Calculated properties

- MnFe3 (Pmma): MEAM (force field) unit cell volume 94.65 Å³, number of formula units Z 2
- Sc₃Ti₃C₄ (Cm): DFT-r2SCAN conventional cell volume (Z = 2) 275.2 Å³
- FeV₄TaO₁₂ (Cmmm): DFT-PBE (remark: not the ground state) unit cell volume (Z = 2) 374.9 Å³, volume per atom 10.41 Å³
- Cu2GeO3 (P-1): DFT-r2SCAN unit-cell volume 144.8 Å³, number of atoms in the cell 12
- Cr2TiO5 (Cmcm): DFT-r2SCAN conventional cell volume (Z = 4) 351.4 Å³
- Co3RuAl2 (P4mm): DFT-r2SCAN unit cell volume 72.48 Å³, number of formula units Z 1
- CsK3H4 (I4/mmm): DFT-r2SCAN unit cell volume (16 atoms) 408.2 Å³
- Ca₂AgAuSb₂ (Pm): r2SCAN+rVV10 unit cell volume (Z = 4) 613.4 Å³, volume per atom 25.56 Å³
- AuAlSe₂ (P4₂/m): vdW-DF2 volume of the unit cell 262.9 Å³, number of atoms in the cell 8, volume per atom 32.86 Å³
- Os2AlInO8 (P-1): optPBE-vdW cell volume V (12 atoms) 134.4 Å³
- Ni₂SbTe₂ (P6₃/mmc): DFT-PBE volume of the unit cell 215.3 Å³, number of atoms in the cell 10
- NH₄InCl₃ (P1): r2SCAN+rVV10 volume of the conventional unit cell 624.6 Å³, number of atoms in the cell 36, volume per atom 17.35 Å³
- Cd2SPo (I-42d): DFT-r2SCAN unit-cell volume 499.4 Å³, number of atoms in the cell 16
- SnGe₂SeTe₂ (I4/mmm): PET-OMat-S (machine-learned potential) cell volume 328.0 Å³, number of atoms in the cell 12
- HfZr₂TiO₈ (Cmm2): PET-OMat-S (machine-learned potential) cell volume V 296.9 Å³, number of formula units Z 2
- AuGaTe₂ (C2/m): MACE-MPA-0 (machine-learned potential) unit cell volume (8 atoms) 200.9 Å³
- Tl₂NiV₃O₈ (R3̄m): PBE+U unit cell volume (hexagonal axes, Z = 3) 541.0 Å³, volume per atom 12.88 Å³
- Ge13C (I-4m2): DFT-PBEsol unit cell volume 589.5 Å³, number of formula units Z 2
- Nb5Ge3 (I4/mcm): r2SCANh unit-cell volume 529.6 Å³, number of formula units Z 4, volume per atom 16.55 Å³
- ScNb₂O₆ (P2₁/c): DFT-r2SCAN cell volume V 213.4 Å³, number of atoms in the cell 18
- Tl2VBr6 (C2/m): r2SCAN+U+rVV10 cell volume 1051 Å³, number of formula units Z 4
- CoPt₂Cu (C2/m): DFT-r2SCAN volume of the unit cell (Z = 2) 108.3 Å³, volume per atom 13.54 Å³
- Ag₂SnSe₃ (Cc): r2SCAN+rVV10 unit cell volume 619.9 Å³, number of formula units Z 4, volume per atom 25.83 Å³
- Ti₄Ni₄SiGe₃ (P4̄3m): DFT-PBEsol conventional cell volume 173.0 Å³, number of formula units Z 1